Simulation summary

Q: What does DFT-r2SCAN give for SrMg6Ga2 (space group P4/mmm, tetragonal)?
A: The shear modulus G is 26.1 GPa, the modulus of elasticity is 64.9 GPa, the Poisson's ratio ν is 0.24, the mass per unit volume is 2.93 g cm⁻³, the bulk modulus B is 42.0 GPa and the universal anisotropy index (5G_V/GR + KV/KR − 6) is 1.2.

Q: What does DFT-r2SCAN give for Nd2Zn2Ga3 (space group Cmcm)?
A: The shear modulus G is 53 GPa and the modulus of elasticity is 129 GPa.

Q: What does r²SCAN+U give for K2VF5 (space group Immm, orthorhombic)?
A: The shear modulus G is 17.7 GPa, the modulus of elasticity is 46.6 GPa, the Poisson's ratio ν is 0.31, the mass per unit volume is 2.82 g cm⁻³, the bulk modulus B is 37.5 GPa and the universal anisotropy index (5G_V/GR + KV/KR − 6) is 3.1.

Task: estimate the r²SCAN+rVV10 result for ordered BaTe0.5S0.5 (space group R-3m, rhombohedral).
Answer: shear modulus G 22.0 GPa, modulus of elasticity 55.4 GPa, Poisson's ratio ν 0.26, mass per unit volume 4.80 g cm⁻³, bulk modulus B 38.5 GPa and universal anisotropy index (5G_V/GR + KV/KR − 6) 1.1

Task: estimate the DFT-r2SCAN result for YCuGe (space group P6_3/mmc, hexagonal).
Answer: shear modulus G 59.8 GPa, modulus of elasticity 149 GPa, Poisson's ratio ν 0.24, mass per unit volume 6.51 g cm⁻³, bulk modulus B 92.4 GPa and universal anisotropy index (5G_V/GR + KV/KR − 6) 0.44

Task: estimate the DFT-r2SCAN result for Gd3Mn2C6 (space group P6_3/m, hexagonal).
Answer: shear modulus G 63.3 GPa, modulus of elasticity 164 GPa, Poisson's ratio ν 0.29, mass per unit volume 7.47 g cm⁻³, bulk modulus B 132 GPa and universal anisotropy index (5G_V/GR + KV/KR − 6) 0.56

Q: What does DFT-r2SCAN give for ordered Ba1.5Sr0.5ZnWO6 (space group R3m, rhombohedral)?
A: The shear modulus G is 64.5 GPa, the modulus of elasticity is 168 GPa, the Poisson's ratio ν is 0.31, the mass per unit volume is 7.49 g cm⁻³, the bulk modulus B is 145 GPa and the universal anisotropy index (5G_V/GR + KV/KR − 6) is 0.74.

Q: What does DFT-r2SCAN give for CdTa2N4 (space group Fd-3m, cubic)?
A: The shear modulus G is 103 GPa and the modulus of elasticity is 267 GPa.

Q: What does r²SCAN+rVV10 give for TlSe-type InGaTe2 (space group I4/mcm)?
A: The shear modulus G is 16.7 GPa, the modulus of elasticity is 41.1 GPa, the Poisson's ratio ν is 0.23, the mass per unit volume is 6.12 g cm⁻³, the bulk modulus B is 24.2 GPa and the universal anisotropy index (5G_V/GR + KV/KR − 6) is 0.40.

Q: What does r²SCAN+U give for Cu2CoMnO4 (space group P2/m, monoclinic)?
A: The shear modulus G is 52 GPa and the modulus of elasticity is 140 GPa.

Q: What does r²SCAN+U give for CaNi3O6 (space group P6_3/m, hexagonal)?
A: The shear modulus G is 59 GPa and the modulus of elasticity is 152 GPa.

Q: What does DFT-r2SCAN give for Hf2AlSi2 (space group Pbam, orthorhombic)?
A: The shear modulus G is 81.8 GPa and the modulus of elasticity is 206 GPa.

Task: estimate the DFT-r2SCAN result for WSi12As6 (space group R-3, rhombohedral).
Answer: shear modulus G 39 GPa and modulus of elasticity 96 GPa

Q: What does DFT-r2SCAN give for HfPtCu (space group I4mm)?
A: The shear modulus G is 69.5 GPa, the modulus of elasticity is 185 GPa, the Poisson's ratio ν is 0.33, the mass per unit volume is 15 g cm⁻³, the bulk modulus B is 180 GPa and the universal anisotropy index (5G_V/GR + KV/KR − 6) is 1.1.

Q: What does r²SCAN+rVV10 give for ScAsO3 (space group P6322)?
A: The shear modulus G is 27 GPa and the modulus of elasticity is 68 GPa.

Task: estimate the DFT-r2SCAN result for Sc6Zn5Ge (space group Cmmm, orthorhombic).
Answer: shear modulus G 48.2 GPa, modulus of elasticity 122 GPa, Poisson's ratio ν 0.26, mass per unit volume 5.03 g cm⁻³, bulk modulus B 84.5 GPa and universal anisotropy index (5G_V/GR + KV/KR − 6) 1.3

Task: estimate the DFT-r2SCAN result for PuPt2In7 (space group I4/mmm, tetragonal).
Answer: shear modulus G 32.5 GPa, modulus of elasticity 85.0 GPa, Poisson's ratio ν 0.31, mass per unit volume 10.1 g cm⁻³, bulk modulus B 74.3 GPa and universal anisotropy index (5G_V/GR + KV/KR − 6) 0.19

Task: estimate the DFT-r2SCAN result for RbBiO3 (space group Fd-3m, cubic).
Answer: shear modulus G 53 GPa and modulus of elasticity 134 GPa

Q: What does DFT-r2SCAN give for Y2Fe5Ni3B2 (space group P6mm)?
A: The shear modulus G is 86.4 GPa, the modulus of elasticity is 218 GPa, the Poisson's ratio ν is 0.26, the mass per unit volume is 7.03 g cm⁻³, the bulk modulus B is 151 GPa and the universal anisotropy index (5G_V/GR + KV/KR − 6) is 0.06.

Q: What does DFT-r2SCAN give for LaYNi2 (space group Pmc2_1, orthorhombic)?
A: The shear modulus G is 18.6 GPa, the modulus of elasticity is 51.2 GPa, the Poisson's ratio ν is 0.38, the mass per unit volume is 6.75 g cm⁻³, the bulk modulus B is 69.0 GPa and the universal anisotropy index (5G_V/GR + KV/KR − 6) is 0.61.

Q: What does DFT-r2SCAN give for Ir2CuAl8 (space group Immm, orthorhombic)?
A: The shear modulus G is 66.2 GPa, the modulus of elasticity is 172 GPa, the Poisson's ratio ν is 0.30, the mass per unit volume is 6.71 g cm⁻³, the bulk modulus B is 139 GPa and the universal anisotropy index (5G_V/GR + KV/KR − 6) is 0.83.

Q: What does DFT-r2SCAN give for ThNi2Rh3 (space group P6/mmm, hexagonal)?
A: The shear modulus G is 77 GPa and the modulus of elasticity is 206 GPa.

Task: estimate the DFT-r2SCAN result for Sc3Pt8Ga19 (space group P6_3/mmc, hexagonal).
Answer: shear modulus G 44 GPa and modulus of elasticity 120 GPa

Q: What does DFT-r2SCAN give for HoAgGa (space group C2/m, monoclinic)?
A: The shear modulus G is 43 GPa and the modulus of elasticity is 112 GPa.